Computed values

compound, space group, functional, remark, result
LuCuS2, P3m1, DFT-r2SCAN, -, net moment per formula unit 0.00 μB
TiTa5Sn2, P-4m2, DFT-r2SCAN, -, net magnetic moment 0.00 μB per formula unit
monoclinic VTe2, C2/m, HSE06+D3(BJ), -, magnetic moment 1.70 μB/formula unit
Ba2AgAlS4, P-1, r2SCAN+rVV10, -, magnetic moment 0.00 μB per formula unit
B2 ScIr, Pm-3m, PBE0, -, net magnetic moment 0.00 μB/formula unit
ScFeGe, P-62m, DFT-r2SCAN, other calculations of this phase find no net moment, total magnetic moment per formula unit 2.69 μB
BaMg2V2O8, R-3, DFT-r2SCAN, -, magnetic moment per formula unit 0.01 μB
Na2TlFeF6, R3, r2SCAN+U, -, net magnetic moment per f.u. 0.00 Bohr magnetons